Simulation summary

Within r2SCAN+rVV10, SbB₃N₃F₃ in P1 is found to have a total spin moment per formula unit of 0.00 μB.
Al₂Fe₂Y in I4/mmm was studied in r2SCAN+rVV10 (remark: other calculations of this phase find no net moment), where its total spin moment per formula unit equals 3.84 μB.
Mn₃Y₂P₄ in P6₃/mmc was studied in r2SCAN+rVV10, where its total spin moment per formula unit equals 6.20 μB.
Within r2SCAN, Tl2FePd3S6 in P-3m1 is found to have a total spin moment per formula unit of 0.00 μB.